A (11$\bar{2}$0)-oriented surface of Sc$_3$Zn$_2$Ga (P$\bar{3}$m1) (4.7 Å thick film) was studied in BEEF-vdW, where its density of states within about 0.2 eV of the Fermi level equals 1.415 states/eV per atom.
A (10-11) film of Mg2LaAs2 (about 10 Å thick (on the ordered crystal's own axes)) was studied in hybrid DFT (HSE06), where its density of states within about 0.2 eV of the Fermi level equals 0.412 states/eV per atom.
Ge$_3$C (P3m1) (biaxially strained by -1.6% in the (10$\bar{1}$0) plane) was studied in DFT-LDA, where its density of states within about 0.2 eV of the Fermi level equals 0.211 states/eV per atom, its mean Fermi velocity equals 4.440 10⁵ m/s, its energy relative to the unstrained cell equals 5.690 meV/atom and its mean in-plane stress, positive in tension equals -3.407 GPa.
Ca3ZnAl3In2 (P-62m) was studied in DFT-LDA, where its density of states within about 0.2 eV of the Fermi level equals 0.422 states/eV per atom.